Simulation summary

At the mBEEF level, LaPtAuZn2 [P4/nmm] (remark: doubtful: it includes the strain energy of another functional's geometry) shows a heat of formation of -0.77 eV atom⁻¹. At the DFT-r2SCAN level, Ag2 F7 Sc1 Zn1 [Imm2, No. 44] shows an absolute value of eQV_zz/h at the scandium nucleus of 13.6 MHz and a highest ν_NQR(Sc) of 2.85 MHz. According to r2SCAN+rVV10, the 121Sb Mössbauer effect in Ag1 Sb1 Se3 Sn1 [P21/m, No. 11] has a δ(Sb) relative to InSb of -6.64 mm/s, a Sb quadrupole coupling constant of 3.09 mm/s, a principal component of the electric field gradient at the antimony site of -7.06 ×10²¹ V/m² and a Sb quadrupolar asymmetry parameter ηQ of 0.21. At the r2SCAN+rVV10 shifted to the HSE06 gap level, Bi4 S9 Y2 [P-3c1, No. 165] shows a calculated optical absorption onset relative to Eg of 0.37 eV, a threshold energy for direct absorption of 10 per micrometer of 2.86 eV, an α_direct at λ = 589 nm of 0.00 per μm and a η_max of an ideal 0.5 μm thick solar cell (direct transitions only) of 10.7 %. At the DFT-r2SCAN level, Ge2 Pd7 Zr1 [I4/mmm, No. 139] shows a principal component of the electric field gradient at the zirconium site of -0.98 ×10²¹ V/m², a Zr quadrupolar asymmetry parameter ηQ of 0.00, an absolute value of eQV_zz/h at the zirconium nucleus of 4.16 MHz, a highest ν_NQR(Zr) of 1.25 MHz, a principal component of the electric field gradient at the germanium site of -0.43 ×10²¹ V/m² and a Ge quadrupolar asymmetry parameter ηQ of 0.00. According to r2SCAN with HSE06 band edges, Ni2In3 on 4H-SiC(000-1) (remark: this method failed its lab check) has an n-type Schottky barrier height of 1.76 eV and a p-type Schottky barrier height of 1.37 eV. According to DFT-r2SCAN, Ce2 Co3 Ge5 [Ibam, No. 72] has a mean net atomic charge of Ce from Bader analysis of 1.48 e, a mean net atomic charge of Co from Bader analysis of -0.36 e and a mean net atomic charge of Ge from Bader analysis of -0.38 e. At the DFT-r2SCAN level, Fe1 Ge2 Rh1 Sr1 [I-4m2, No. 119] shows a principal component of the electric field gradient at the rhodium site of 1.12 ×10²¹ V/m², a Rh quadrupolar asymmetry parameter ηQ of 0.58, a principal component of the electric field gradient at the germanium site of 9.21 ×10²¹ V/m², a Ge quadrupolar asymmetry parameter ηQ of 0.61, an absolute value of eQV_zz/h at the germanium nucleus of 43.6 MHz and a highest ν_NQR(Ge) of 7.05 MHz. According to r2SCAN shifted to the HSE06 gap+SOC, Au1 Bi1 S2 [P1, No. 1] has a refractive index at 589 nm at 8° to the c axis of 3.79, a refractive index at 589 nm nearly normal to the ac plane of 3.89 and a refractive index at 589 nm nearly normal to the bc plane of 4.15. According to HISS, the (11-20) surface of HgZn3Se4 [P3m1] (4.1 Å film) (remark: doubtful: it includes the strain energy of another functional's geometry) has a specific surface energy of 0.22 J/m^2. At the DFT-r2SCAN level, Hf9 In1 Sn2 [P4/mmm, No. 123] shows a resistivity × MFP, worst axis of 26.9 ×10⁻¹⁶ Ω m². At the DFT-r2SCAN level, Ce3 Cu1 S7 Sn1 [P63, No. 173] shows a heat of formation of -1.72 eV atom⁻¹. According to r2SCAN+rVV10, F2 Nb1 S2 [P-1, No. 2] (evaluated at temperature T = 600 K) has a median phonon group velocity (heat-carrying modes, κ_max direction) of 3.6 km/s and a κ-weighted median phonon lifetime for transport along the most conductive direction of 7.2 ps. According to DFT-r2SCAN, O24 P6 Sb1 Ta3 [R3, No. 146] (remark: signs depend on the cell's orientation) has a d11 of -4.5 pC/N, a d14 of -3.0 pC/N, a d15 of 3.2 pC/N, a d22 of -6.9 pC/N, a d31 of -1.8 pC/N and a d33 of 2.8 pC/N. At the DD-RSH-CAM level, S_O in cubic lanthanum sesquioxide [Ia-3, No. 206] (remark: further charges may be stable) shows an E(2+/0) - E_VBM of 2.74 eV, an E_CBM - E(2+/0) of 3.48 eV, an acceptor ionization energy (0/-) of 5.46 eV and an E_CBM - E(0/-) of 0.76 eV. According to r2SCAN+U, C2 Li1 Na5 Ni2 O14 P2 [Pm, No. 6] has an electron DOS effective mass of 24 m0, a CB effective density of states at 300 K of 2.9e+21 per cm³, an energy separation to the next conduction band of the same spin of 0.33 eV, an effective hole mass of 35 m0, a m*_DOS,h of 15 m0 and a Nv at 300 K of 1.5e+21 per cm³. According to EV93, CaCdSe2 [R-3m] has an average high-frequency dielectric constant of 6.732 and a n_avg (long-wavelength limit, mean over directions) of 2.595. At the DFT-r2SCAN level, stillwellite-type strontium borophosphate (evaluated at temperature T = 300 K) shows an a-axis κph within one 100 nm crystallite of 0.92 W m-1 K-1, a lattice contribution to the thermal conductivity along b within one grain of size 100 nm of 0.92 W m-1 K-1 and an intragrain lattice thermal conductivity along c for a grain size of 100 nm of 3.1 W m-1 K-1. At the DFT-r2SCAN level, SnTaSe2 [C2] shows an intraband plasma frequency of 3.63 eV, a vF,rms of 5.84 ×10⁵ m/s, a product of electrical resistivity ρ and carrier mean free path λ of 24.0 ×10⁻¹⁶ Ω m², a ħω_p,min of 2.47 eV, a largest principal plasma frequency of 4.31 eV and an electrical resistivity times electron mean free path (ρ·λ) for transport along the best axis of 16.9 ×10⁻¹⁶ Ω m². According to DFT-r2SCAN, the 193Ir Mössbauer effect in Ir2 Mg2 Sn1 [C2/c, No. 15] has a δIS (Ir, rel. to Ir metal) of 0.98 mm/s. At the r2SCAN+rVV10 level, amorphous Ti45Zn31Ba15Ta9 oxide (remark: a learned potential made the glass) shows a minimum thermal conductivity at 300 K (Cahill-Pohl model) of 0.92 W m-1 K-1, a high-temperature minimum thermal conductivity (Cahill model) of 1.0 W m-1 K-1, a longitudinal sound speed cL of 5.04 km/s and a transverse sound speed cT of 2.57 km/s. According to DFT-r2SCAN, La3MgNi3 [Cmcm] has a V/N of 22.2 Å3/atom. According to DFT-HSE06, Al1 O6 Ru1 Sr1 [P312, No. 149] has a largest magnitude of the magnetisation integrated over one Ru-centred atomic sphere of 0.53 Bohr magnetons. At the r2SCAN+rVV10 level, 4H SiC(10-10) covered by LaPd3(111) [Pm-3m] shows a shortest interatomic distance across the interface of 2.17 angstrom and an interface dipole potential step ΔV of -1.50 eV. According to r2SCAN shifted to the HSE06 gap, Sr2CeCu2Se5 [C2/m] has a calculated optical absorption onset relative to Eg of 0.19 eV, a threshold energy for direct absorption of 10 per micrometer of 1.78 eV, an α_direct at λ = 589 nm of 21 per μm and a η_max of an ideal 0.5 μm thick solar cell (direct transitions only) of 26.5 %. According to DFT-r2SCAN, Mn3 Se6 Si2 [P-31c, No. 163] has a V/N of 22.5 Å3/atom. At the DFT-r2SCAN level, C1 Sc1 Ta1 [F-43m, No. 216] shows a shear modulus G of 72.3 GPa and a tensile modulus of 185 GPa. According to DFT-r2SCAN, Sr2Pt3AgIn4 [P-4m2] has a lightness (L*) of 84, a CIELAB red-green coordinate a* of -5, a CIE b* of 9 and a colour coordinate C* (CIELAB) of 10. According to DFT-r2SCAN, Co1 Pt3 V2 [Cmmm, No. 65] has an intraband plasma frequency of 3.12 eV, a vF,rms of 2.73 ×10⁵ m/s, a product of electrical resistivity ρ and carrier mean free path λ of 15.2 ×10⁻¹⁶ Ω m², a ħω_p,min of 1.72 eV, a largest principal plasma frequency of 3.90 eV and an electrical resistivity times electron mean free path (ρ·λ) for transport along the best axis of 9.54 ×10⁻¹⁶ Ω m². At the DFT-r2SCAN level, As2 Cu3 K3 [R-3m, No. 166] shows an electron DOS effective mass of 1.3 m0, a CB effective density of states at 300 K of 3.8e+19 per cm³, an energy offset of the second conduction band from the first of 0.62 eV, an effective hole mass of 1.3 m0, a m*_DOS,h of 2.4 m0 and a Nv at 300 K of 9.3e+19 per cm³. At the PBEsol+DMFT level, Cr1 Cs1 Te2 [R3m, No. 160] (-1% (0001) biaxial strain) shows a long-time d-shell moment in the paramagnet (maximum over sites) of 3.368 Bohr magnetons and a maximum short-time (τ = 0) d-shell moment of 3.567 Bohr magnetons. At the the study of adsorption in HSE06 (starting from r2SCAN+rVV10's structures) level, the (0001) surface plane of In1 Rh3 Se2 Sn1 [R-3m, No. 166] shows a ΔE_H* (HSE06) of -0.71 eV.